First-principles data

VFe3Co [P21/m] / r²SCAN / site moments (V) -1.36 μB / site moments (Co) 1.95 μB
LaCCl [C2/m] / r²SCAN+rVV10 / magnetic moment 0.00 μB per atom
InAlP2 (001) contacted by RuO2 / r²SCAN / interface energy -3.74 J/m²
KTl2USe4 [P2/m] / r²SCAN+rVV10 / hole mass (at 7° from the normal to the ab plane) 0.63 m_e / hole mass (along b) 1.4 m_e / hole mass (at 7° from a) 6.5 m_e
Hf7TiO16 [P1], (01-1) surface / r²SCAN (remark: may be polar) / surface energy 1.46 J/m²
TlSr2NbO6 [P21/c, No. 14] / r²SCAN / electron effective mass 0.46 electron masses
Mg5CdS3Se3 [Pmm2, No. 25] / PBEsol / mean electronic relative permittivity 6.767 / long-wavelength refractive index (mean over directions) 2.601
Zr5Ge2Bi2(100) slab [Cmce, No. 64] / r²SCAN (remark: on (100), next to Zr) / energy of H2's fragments side by side in r2SCAN -1.64 eV